DFT results

Crystal & Symmetry & Functional & Remark & Result & lab value \\
\hline
LiNiOF$_{2}$ & P2$_{1}$/c, No. 14 & r2SCAN+U & - & energy above the convex hull 121 meV atom⁻¹; ρ 4.14 g cm⁻³ & - \\
RbCu2(CN)3·H2O & P21/c & r2SCAN+rVV10 & - & energy above the convex hull 213 meV atom⁻¹; cohesive energy (E$_{coh}$) 4.78 eV per atom; ρ 2.92 g cm⁻³ & - \\
Fr$_{2}$GeTe$_{3}$O$_{12}$ & R$\bar{3}$m, No. 166 & r²SCAN & - & energy above the convex hull 0.0 meV atom⁻¹; ρ 7.05 g cm⁻³; E$_{form}$ (SOC) -1.389 eV per atom & - \\
Sr$_{2}$CeZrO$_{6}$ & P2$_{1}$/c, No. 14 & r²SCAN & - & energy above the convex hull 23 meV atom⁻¹; cohesive energy (E$_{coh}$) 6.53 eV per atom; ρ 5.60 g cm⁻³ & - \\
SrYAlS$_{4}$ & P2$_{1}$/m, No. 11 & r²SCAN & - & energy above the convex hull 67 meV atom⁻¹; cohesive energy (E$_{coh}$) 5.06 eV per atom; ρ 3.33 g cm⁻³ & - \\
RbKSn$_{2}$As$_{2}$ & P3m1, No. 156 & r2SCAN+rVV10 & - & energy above the convex hull 0.0 meV atom⁻¹; cohesive energy (E$_{coh}$) 2.97 eV per atom; ρ 4.43 g cm⁻³; E$_{form}$ (SOC) -0.496 eV per atom & - \\
CsMoCl6 & R3m & r2SCAN+U+rVV10 & - & energy above the convex hull 38 meV atom⁻¹; ρ 2.89 g cm⁻³ & - \\
Na$_{2}$Sn$_{3}$I$_{8}$ & C2/m, No. 12 & r2SCAN+rVV10 & - & energy above the convex hull 29 meV atom⁻¹; cohesive energy (E$_{coh}$) 2.65 eV per atom; ρ 4.56 g cm⁻³; E$_{form}$ (SOC) -0.767 eV per atom & - \\
Na$_{2}$FeCl$_{2}$F$_{4}$ & C2/m, No. 12 & r2SCAN+U & - & energy above the convex hull 123 meV atom⁻¹; ρ 2.84 g cm⁻³ & - \\
C$_{3}$H$_{8}$N$_{2}$S$_{2}$ & P2$_{1}$/c, No. 14 & r2SCAN+rVV10 & - & energy above the convex hull 107 meV atom⁻¹; cohesive energy (E$_{coh}$) 4.01 eV per atom; ρ 1.52 g cm⁻³ & - \\
CsAgHgS$_{2}$ & Cmme, No. 67 & r2SCAN+rVV10 & - & energy above the convex hull 33 meV atom⁻¹; cohesive energy (E$_{coh}$) 2.79 eV per atom; ρ 6.03 g cm⁻³; E$_{form}$ (SOC) -0.628 eV per atom & - \\
Cs$_{3}$IF$_{2}$ & Immm, No. 71 & r2SCAN+rVV10 & - & energy above the convex hull 24 meV atom⁻¹; cohesive energy (E$_{coh}$) 3.45 eV per atom; ρ 4.28 g cm⁻³; E$_{form}$ (SOC) -2.519 eV per atom & - \\
Ca$_{2}$H$_{3}$Cl & P$\bar{3}$m1, No. 164 & r²SCAN & - & energy above the convex hull 19 meV atom⁻¹; cohesive energy (E$_{coh}$) 3.27 eV per atom; ρ 2.35 g cm⁻³ & - \\
Ba$_{3}$Te$_{4}$O$_{11}$ & P$\bar{1}$, No. 2 & r²SCAN & - & energy above the convex hull 0.0 meV atom⁻¹; cohesive energy (E$_{coh}$) 4.53 eV per atom; ρ 5.42 g cm⁻³; E$_{form}$ (SOC) -1.938 eV per atom & - \\
BaI$_{2}$F$_{8}$ & I$\bar{4}$, No. 82 & r²SCAN & - & energy above the convex hull 44 meV atom⁻¹; cohesive energy (E$_{coh}$) 3.25 eV per atom; ρ 4.26 g cm⁻³; E$_{form}$ (SOC) -2.200 eV per atom & - \\
Ba$_{2}$ZnRhO$_{6}$ & Fm$\bar{3}$m, No. 225 & r²SCAN & - & energy above the convex hull 0.0 meV atom⁻¹; cohesive energy (E$_{coh}$) 4.70 eV per atom; ρ 6.81 g cm⁻³ & - \\
orthorhombic SrCuO$_{2}$ & - & r²SCAN & - & energy above the convex hull 0.0 meV atom⁻¹; cohesive energy (E$_{coh}$) 4.78 eV per atom; ρ 5.34 g cm⁻³ & density 5.32 g/cm³ (single crystal, X-ray density) \\
Na3Sm2SbTe6 & C2/m & r2SCAN+rVV10 & 4f levels left out & energy above the convex hull 6 meV atom⁻¹; ρ 5.47 g cm⁻³; E$_{form}$ (SOC) -1.211 eV per atom & - \\
Ba$_{6}$(Te$_{2}$O$_{6}$)(TeO$_{3}$)$_{2}$Cl$_{4}$ & C2/m, No. 12 & r²SCAN & - & energy above the convex hull 0.0 meV atom⁻¹; cohesive energy (E$_{coh}$) 4.65 eV per atom; ρ 4.95 g cm⁻³; E$_{form}$ (SOC) -2.313 eV per atom & - \\
C$_{16}$H$_{6}$O$_{10}$V$_{2}$ & I4$_{1}$22, No. 98 & r2SCAN+rVV10 & - & energy above the convex hull 181 meV atom⁻¹; cohesive energy (E$_{coh}$) 5.93 eV per atom; ρ 1.14 g cm⁻³ & - \\
TlMgMnBr5 & C2/c & r2SCAN+U+rVV10 & - & energy above the convex hull 72 meV atom⁻¹; ρ 4.62 g cm⁻³; E$_{form}$ (SOC) -1.268 eV per atom & - \\
K$_{2}$TiPoS$_{2}$ & Cmcm, No. 63 & r2SCAN+rVV10 & - & energy above the convex hull 0.0 meV atom⁻¹; cohesive energy (E$_{coh}$) 3.95 eV per atom; ρ 3.84 g cm⁻³; E$_{form}$ (SOC) -1.364 eV per atom & - \\
CuFe$_{2}$(AsO$_{4}$)$_{2}$(OH)$_{2}$ & P$\bar{1}$, No. 2 & r2SCAN+U & - & energy above the convex hull 0.0 meV atom⁻¹; ρ 4.34 g cm⁻³ & - \\
BaAcAlSe$_{4}$ & P2$_{1}$/m, No. 11 & r2SCAN+rVV10 & - & energy above the convex hull 8 meV atom⁻¹; cohesive energy (E$_{coh}$) 4.91 eV per atom; ρ 5.64 g cm⁻³; E$_{form}$ (SOC) -1.962 eV per atom & - \\